Simulation summary

Y2ZnPd3 [R-3m] by PET-OMat-S (machine-learned potential) → Voigt–Reuss–Hill shear modulus 34.39 GPa, modulus of elasticity (Hill average) 92.49 GPa, elastic constant C11 162.2 GPa, elastic constant C12 58.10 GPa, elastic constant C13 71.17 GPa, elastic constant C33 168.8 GPa
Zn2BeS3 [P3m1, #156] by SevenNet-l3i5 (machine-learned potential) → Voigt–Reuss–Hill shear modulus 34.84 GPa, modulus of elasticity (Hill average) 90.93 GPa, elastic constant C11 129.8 GPa, elastic constant C12 54.38 GPa, elastic constant C13 44.85 GPa, elastic constant C33 151.9 GPa
Ni2Pt2CoRu3 [Pmmm, #47] by PET-OMat-S (machine-learned potential) → Voigt–Reuss–Hill shear modulus 109.6 GPa, modulus of elasticity (Hill average) 283.5 GPa, Poisson's ratio (Hill) 0.294, polycrystalline longitudinal elastic wave velocity vl 5.237 km s⁻¹, isotropic aggregate VS 2.830 km s⁻¹, ΘD (elastic) 398.0 K
InCdRbI6 [P312, #149] by MACE-MPA-0+D3(BJ) (machine-learned potential) (remark: doubtful: it relaxed to a cell whose proportions differ from the given one's by over 8%) → Voigt–Reuss–Hill shear modulus 3.58 GPa, modulus of elasticity (Hill average) 9.89 GPa, elastic constant C11 26.96 GPa, elastic constant C12 16.35 GPa, elastic constant C13 10.54 GPa, elastic constant C33 12.38 GPa
PoSe2 [C2/m, #12] by PET-MAD-S 1.6+D3(BJ) (machine-learned potential) → Voigt–Reuss–Hill shear modulus 10.33 GPa, modulus of elasticity (Hill average) 27.39 GPa, Poisson's ratio (Hill) 0.325
AuYSTe [R-3m, #166] by rVV10 → Voigt–Reuss–Hill shear modulus 8.26 GPa, modulus of elasticity (Hill average) 23.35 GPa, elastic constant C11 79.20 GPa, elastic constant C12 63.40 GPa, elastic constant C13 24.72 GPa, elastic constant C33 51.08 GPa
Rb2CsTeF [P4/mmm, #123] by SevenNet-l3i5 (machine-learned potential) → Voigt–Reuss–Hill shear modulus 5.82 GPa, modulus of elasticity (Hill average) 15.46 GPa, elastic constant C11 26.10 GPa, elastic constant C12 11.81 GPa, elastic constant C13 7.42 GPa, elastic constant C33 29.09 GPa
Cd2SnGeP3As [Pc] by MACE-MPA-0 (machine-learned potential) → Voigt–Reuss–Hill shear modulus 18.11 GPa, modulus of elasticity (Hill average) 48.92 GPa, highest phonon frequency at q = 0 for the cell used in the calculation 323.7 cm^-1, configurational energy (P1 ordering taken as zero) 39.61 meV/atom, Poisson's ratio (Hill) 0.350, polycrystalline longitudinal elastic wave velocity vl 4.094 km s⁻¹
SnPb7S8 [Fm-3m, #225] by DFT-PBEsol → Voigt–Reuss–Hill shear modulus 32.54 GPa, modulus of elasticity (Hill average) 82.71 GPa, elastic constant C11 150.0 GPa, elastic constant C12 15.26 GPa, elastic constant C44 19.04 GPa, Poisson's ratio (Hill) 0.271
Au2AgK3As2 [C2/m, #12] by PET-OMat-S (machine-learned potential) → Voigt–Reuss–Hill shear modulus 7.99 GPa, modulus of elasticity (Hill average) 21.14 GPa, highest phonon frequency at q = 0 for the cell used in the calculation 219.6 cm^-1, ΔH_mix relative to K3Au3As2 (R-3m) and K3Ag3As2 (R-3m) -7.736 meV/atom, Poisson's ratio (Hill) 0.323, polycrystalline longitudinal elastic wave velocity vl 2.361 km s⁻¹
Al6IrAgNi2Pt2 [I4mm, #107] by PET-OMat-S (machine-learned potential) → Voigt–Reuss–Hill shear modulus 47.23 GPa, modulus of elasticity (Hill average) 129.3 GPa, highest phonon frequency at q = 0 for the cell used in the calculation 349.7 cm^-1, Poisson's ratio (Hill) 0.369, polycrystalline longitudinal elastic wave velocity vl 4.850 km s⁻¹, isotropic aggregate VS 2.213 km s⁻¹
MgHfAuZn [F-43m] by PET-OMat-S (machine-learned potential) → Voigt–Reuss–Hill shear modulus 45.61 GPa, modulus of elasticity (Hill average) 119.2 GPa, elastic constant C11 139.4 GPa, elastic constant C12 85.11 GPa, elastic constant C44 64.59 GPa, Poisson's ratio (Hill) 0.307
AlPdTi [P63/mmc, #194] by MACE-MPA-0 (machine-learned potential) → Voigt–Reuss–Hill shear modulus 46.50 GPa, modulus of elasticity (Hill average) 124.5 GPa, elastic constant C11 250.2 GPa, elastic constant C12 116.7 GPa, elastic constant C13 83.43 GPa, elastic constant C33 147.1 GPa
Ga2AuAgTe4 [P1, #1] by DFT-PBEsol → Voigt–Reuss–Hill shear modulus 12.77 GPa, modulus of elasticity (Hill average) 32.50 GPa, Poisson's ratio (Hill) 0.273, polycrystalline longitudinal elastic wave velocity vl 2.396 km s⁻¹, isotropic aggregate VS 1.339 km s⁻¹, ΘD (elastic) 146.4 K
Ni2BaGe [P63/mmc, #194] by SevenNet-l3i5 (machine-learned potential) → Voigt–Reuss–Hill shear modulus 23.62 GPa, modulus of elasticity (Hill average) 63.67 GPa, elastic constant C11 133.3 GPa, elastic constant C12 63.79 GPa, elastic constant C13 35.89 GPa, elastic constant C33 102.8 GPa
Pt2Sc3Mg3 [P-62m, #189] by PET-OMat-S (machine-learned potential) → Voigt–Reuss–Hill shear modulus 30.13 GPa, modulus of elasticity (Hill average) 79.96 GPa, elastic constant C11 117.9 GPa, elastic constant C12 57.61 GPa, elastic constant C13 61.98 GPa, elastic constant C33 96.69 GPa
Sr3AsCl3 [Pm-3m, #221] by PET-OMAD-S (machine-learned potential) → Voigt–Reuss–Hill shear modulus 21.04 GPa, modulus of elasticity (Hill average) 52.98 GPa, elastic constant C11 86.31 GPa, elastic constant C12 11.81 GPa, elastic constant C44 14.07 GPa, Poisson's ratio (Hill) 0.259
Rb2SI4 [I4/mmm, #139] by DFT-PBEsol → Voigt–Reuss–Hill shear modulus 5.23 GPa, modulus of elasticity (Hill average) 13.15 GPa, elastic constant C11 17.40 GPa, elastic constant C12 4.55 GPa, elastic constant C13 5.62 GPa
AgLaF4 [P4/mmm, #123] by DFT-PBEsol → Voigt–Reuss–Hill shear modulus 21.71 GPa, modulus of elasticity (Hill average) 59.42 GPa, elastic constant C11 140.9 GPa, elastic constant C12 65.09 GPa, elastic constant C13 47.65 GPa
Ag2SrGeSi [I4mm, #107] by PET-OMat-S (machine-learned potential) → Voigt–Reuss–Hill shear modulus 35.21 GPa, modulus of elasticity (Hill average) 89.02 GPa, elastic constant C11 110.2 GPa, elastic constant C12 25.82 GPa, elastic constant C13 47.19 GPa, elastic constant C33 107.1 GPa
Cd3Hg5Se4Te4 [R3m] by Stillinger-Weber (force field) → Voigt–Reuss–Hill shear modulus 18.74 GPa, modulus of elasticity (Hill average) 49.59 GPa, elastic constant C11 74.04 GPa, elastic constant C12 34.43 GPa, elastic constant C13 31.68 GPa, elastic constant C33 76.83 GPa
ZnAgAu2 [Cmmm, #65] by PET-OMAD-S (machine-learned potential) → Voigt–Reuss–Hill shear modulus 27.26 GPa, modulus of elasticity (Hill average) 76.51 GPa, Poisson's ratio (Hill) 0.403, polycrystalline longitudinal elastic wave velocity vl 3.392 km s⁻¹, isotropic aggregate VS 1.365 km s⁻¹, ΘD (elastic) 182.3 K
Al6CuAg3 [P3m1, #156] by MACE-MPA-0 (machine-learned potential) → Voigt–Reuss–Hill shear modulus 12.28 GPa, modulus of elasticity (Hill average) 34.93 GPa, elastic constant C11 107.9 GPa, elastic constant C12 72.80 GPa, elastic constant C13 54.14 GPa, elastic constant C33 102.4 GPa
Zn3Pt2Sr [P6/mmm, #191] by PET-MAD-S 1.6 (machine-learned potential) → Voigt–Reuss–Hill shear modulus 46.28 GPa, modulus of elasticity (Hill average) 119.9 GPa, elastic constant C11 130.3 GPa, elastic constant C12 54.23 GPa, elastic constant C13 87.53 GPa, elastic constant C33 208.9 GPa